Simulation summary

Calculations on Al3BGaP5 (space group R3m, No. 160) with PBEsol yield a conventional cell volume (hexagonal axes) of 559.2 Å³ and a number of atoms in the cell of 30.